| Crystal | Symmetry | Theory | Im ε_inter at ħω = 0.5 eV | Im ε_inter at ħω = 0.75 eV | Im ε_inter at ħω = 1 eV | Im ε_inter at ħω = 1.25 eV | Im ε_inter at ħω = 1.5 eV | Im ε_inter at ħω = 2 eV |
|---|---|---|---|---|---|---|---|---|
| Co2 Cr1 Ti3 | P4/mmm | r2SCAN | 54 | 42 | 22 | 17 | 20 | 20 |
| Ag1 Au1 Ca1 Si2 | I-4m2 | r2SCAN | 22 | 18 | 21 | 12 | 11 | 6.8 |